First-principles data

[r2SCAN with HSE06 band edges] Ba4Zr3O10 (barium zirconium oxide) [I4/mmm], point defect V_{Zr}, 4e site, x = 0, y = 0, z = 0.14, in the growth limit that most favours the defect (remark: further charges may be stable): energy of defect formation with the Fermi level at the gap centre = 2.40 eV
[r2SCAN] Ba4AgBi [C2/c]: magnetisation μ_0M = 0.041 T, P(E_F) = 11 %
[HSE06] ordered K0.5Na1.5Al2Se3 [C2/m]: calculated electronic band gap = 2.65 eV
[r2SCAN and HSE06] Ca3MnN3 (calcium manganese nitride) [Cmcm]: ε(0) = 18.7
[PBEsol] intermetallic TiNbAu [P4/nmm], under 4 GPa (remark: without LO-TO splitting): highest-frequency Γ mode without LO–TO splitting = 257 cm-1
[r2SCAN] BaBiNbO6 (barium bismuth niobium oxide) [P-31c]: principal EFG component V_zz at the Ba site = -2.72 ×10²¹ V/m², Ba quadrupolar asymmetry parameter η_Q = 0.00, modulus of the barium nuclear quadrupole coupling e²Qq/h = 15.5 MHz, max. NQR freq. (Ba) = 7.75 MHz, principal EFG component V_zz at the Bi site = 4.13 ×10²¹ V/m², Bi quadrupolar asymmetry parameter η_Q = 0.00
[r2SCAN] lithium indium double molybdate [C2/c], 300 K: κ_L along a = 3.5 W/mK, lattice thermal conductivity along the b axis = 3.0 W/mK, c-axis lattice thermal conductivity = 4.5 W/mK
[vdW-DF-cx] pilsenite (Bi4Te3) [R-3m]: calculated density = 8.55 g/cm3, E_hull (compound itself excluded from the hull) = -11 meV atom⁻¹, total DOS at the Fermi energy = 0.02 per eV per atom; vs lab value: density = 8.45 g/cm³ (pilsenite)
[r2SCAN with HSE06's shift] glassy GeSbTeSe (atomic ratio Ge:Sb:Te:Se = 39:28:13:20) (remark: a learned potential made the glass): refractive index at 1550 nm = 4.767
[HSE06 + SOC] BaGa4O7 (barium gallium oxide) [Pmn2_1], electron carriers: Seebeck coefficient (1e+18 cm⁻³ doping, 600 K) = -452 uV/K, Seebeck coefficient (1e+19 cm⁻³ doping, 600 K) = -258 uV/K, Seebeck coefficient (1e+20 cm⁻³ doping, 600 K) = -97 uV/K
[r2SCAN] La5V3O7Se6 (011) [Pmmn], OSe termination above La: m_loc of the uppermost V sites = 1.08 Bohr magnetons
[HSE06] RbKMgCl4 (rubidium potassium magnesium chloride) [I4mm]: calculated electronic band gap = 6.36 eV
[HSE06] Tl2BiPuSe4 [P2/m]: calculated electronic band gap = 1.21 eV
[r2SCAN] Sc3ZrAl2 [P4/mmm]: Sc-3d N(E_F) per eV per Sc atom = 0.70, Zr-4d N(E_F) per eV per Zr atom = 1.10, Al-3p N(E_F) per eV per Al atom = 0.20
[r2SCAN+rVV10] C15H12ClN5O [P2_1]: valence-band separation E_v1 − E_v2 = 0.00 eV
[r2SCAN with HSE06 band edges] Ba3Ti on top of ZrO2 (remark: a learned potential made the glass; doubtful): p-type Schottky barrier = 4.377 eV
[r2SCAN+rVV10 shifted to the HSE06 gap] Rb2Pt3USe6 (rubidium platinum uranium selenide) [Fmmm]: refractive index along the a axis at 589 nm = 2.86, n_b(589 nm) = 2.65, index of refraction along c at a wavelength of 589 nm = 2.86
[r2SCAN+U] RaCoF4 (radium cobalt fluoride) [P2_1]: magnetic moment per atom = 0.00 μB per atom
[r2SCAN + SOC] La4PdO7 (lanthanum palladium oxide) [C2/m], hole transport (remark: The undoped crystal's own electrons and holes change the coefficient by 10 μV/K or more up to 10¹⁸ per cm³ at 600 K and up to 10²⁰ at 900 K, and the second set's often at heavier doping and lower temperature too. Those values, of which some even have their sign reversed, hang on the gap, and on giving electrons and holes the same relaxation time. r2SCAN usually makes a gap too narrow. HSE06 gives these bands a gap of 2.17 eV): maximum power factor per unit relaxation time (PF/τ) at 300 K = 14 ×10¹⁰ W/(m K² s), maximum power factor per unit relaxation time (PF/τ) at 600 K = 21 ×10¹⁰ W/(m K² s), maximum power factor per unit relaxation time (PF/τ) at 900 K = 26 ×10¹⁰ W/(m K² s)
[rSCAN] LiMgFeO3 (lithium magnesium iron oxide) [Imm2]: magnetic moment per atom = 0.00 μB per atom
[r2SCAN] NbCrSi (niobium chromium silicide) [P-62m], (11-21)-oriented surface, CrSi termination above Nb: electron work function = 4.47 eV
[r2SCAN] Ti3Pd4As4 (titanium palladium arsenide) [Pm]: g(E_F) = 0.19 per eV per atom
[r2SCAN] intermetallic La3Pd2Ga3 [P-62m]: shortest Ga–Ga bond length = 2.89 Å, nearest-neighbour bond length d(Pd–Ga) = 2.93 Å, nearest-neighbour bond length d(La–Pd) = 3.04 Å
[r2SCAN+rVV10] NaLuCl4 [Pbcn]: modulus of the lutetium nuclear quadrupole coupling e²Qq/h = 440 MHz, max. NQR freq. (Lu) = 94.3 MHz
[r2SCAN+rVV10] NaBeInF4 (sodium beryllium indium fluoride) [P2_1/m]: heat of formation = -2.90 eV/atom
[LDA] intermetallic TiTaNb3 [Fmm2], constrained to the TiTaW3 lattice: calculated electronic band gap = 0.00 eV
[r2SCAN] HfCu12 [I4/mmm]: Hf-5d N(E_F) per eV per Hf atom = 1.11, Cu-3d N(E_F) per eV per Cu atom = 0.11
[r2SCAN+rVV10] BaSc10In8Hf2Se24 [R-3m], no spin: calculated density = 5.25 g/cm3, cohesive energy (E_coh) = 4.69 eV/atom
[r2SCAN] intermetallic MnOs3 [P6_3/mmc]: volume per atom = 13.6 Å³/atom
[r2SCAN] MoPdP2 (molybdenum palladium phosphide) [P6_3/mmc]: Im ε_inter at ħω = 3 eV = 16, Im ε_inter at ħω = 5 eV = 11
[r2SCAN with HSE06 band edges] BaSi(PO4)2 [C2/m], F on O's site, site 4i at 0.32 0 0.88, in the growth that favours it most (remark: further charges may be stable): energy of defect formation with the Fermi level at the gap centre = 1.30 eV
[r2SCAN] BaB2S4 [Cc]: bulk modulus K = 32 GPa